Simulation summary

Within PET-OMat-S (machine-learned potential), AgAl7 [P4/mmm] is found to have a mean atomic volume of 16.7 Å3/atom. a (041)-oriented Sr₅NiPd₂Zn₂ surface [Cmc2₁] (non-spin-polarized) was studied in r²SCAN, where its surface formation energy equals 0.44 J/m2.